Calculated properties

| Compound | Symmetry | Theory | Result |
|---|---|---|---|
| Ga2B2N3As | P3m1 | rev-vdW-DF2 | volume of the unit cell (Z = 1) 102.1 Å³ |
| Co2Cs2O5 | C2/m | r²SCAN+U | volume of the unit cell 695.5 Å³; number of atoms in the cell 36 |
| Al6NP4As | P3m1 | PET-OMAD-S (machine-learned potential) | volume of the unit cell (12 atoms) 228.7 Å³ |
| SiGe3O8 | Immm | MS2 | volume of the unit cell 218.4 Å³; number of formula units Z 2 |
| Pb2Te2O7 | Ima2 | r²SCANh | volume of the unit cell (Z = 4) 669.7 Å³; volume per atom 15.22 Å³ |
| NbPtS4 | C2/m | DFT-LDA | volume of the unit cell (Z = 2) 217.0 Å³ |
| HgB2C8N8 | P-3m1 | r²SCAN+D3(BJ) | volume of the unit cell 312.1 Å³; number of atoms in the cell 19; volume per atom 16.43 Å³ |
| LiH3Se2O6 | Pc | DFT-LDA | volume of the unit cell 234.0 Å³; number of atoms in the cell 24; volume per atom 9.750 Å³ |
| CSe2 | C2/c | r²SCAN+D3(BJ) | volume of the unit cell (12 atoms) 354.1 Å³; volume per atom 29.51 Å³ |
| MoWO6 | I4/mmm | DFT (PBEsol) | volume of the unit cell 438.7 Å³; number of formula units Z 4 |
| AgNa | Fm-3m | r²SCAN+rVV10 | volume of the unit cell (Z = 4) 209.5 Å³; volume per atom 26.19 Å³ |
| LaCu5 | Cmcm | DFT (PBE) | volume of the unit cell 392.2 Å³; number of formula units Z 4; volume per atom 16.34 Å³ |
| BiLuY | P4/nmm | PET-OMAD-S (machine-learned potential) | volume of the unit cell (Z = 2) 166.0 Å³ |
| Pt3Pd5Si4 | I-42m | HSE06 hybrid DFT | volume of the unit cell 366.1 Å³; number of atoms in the cell 24; volume per atom 15.26 Å³ |
| Nb2TaSe5 | Cm | r²SCAN+rVV10 | volume of the unit cell 655.7 Å³; number of atoms in the cell 32 |
| VGaF6 | R-3 | r²SCAN+U | volume of the unit cell (hexagonal axes, Z = 3) 288.5 Å³; volume per atom 12.02 Å³ |
| AuInSe2 | P3m1 | PET-MAD-S 1.6 (machine-learned potential) | volume of the unit cell 112.3 Å³; number of atoms in the cell 4; volume per atom 28.08 Å³ |
| AgCrSe2O6 | R-3 | r2SCAN meta-GGA | volume of the unit cell (hexagonal axes) 386.4 Å³; number of atoms in the cell 30 |
| AlScSiO5 | P21/c | r2SCAN meta-GGA | volume of the unit cell 361.9 Å³; number of atoms in the cell 32 |
| Sb2AlP2As | P-3m1 | optB86b-vdW | volume of the unit cell 126.0 Å³; number of atoms in the cell 6 |
| ZnIr2Ge | P4/mmm | r²SCAN-L | volume of the unit cell (4 atoms) 56.72 Å³ |
| Cu3Ni2 | C2/m | MEAM (force field) | volume of the unit cell (Z = 2) 114.4 Å³ |
| Al7Cu2 | P-31m | MS-B86bl | volume of the unit cell 136.4 Å³; number of atoms in the cell 9 |
| WMg | Cmmm | PET-OMAD-S (machine-learned potential) | volume of the unit cell (4 atoms) 66.47 Å³ |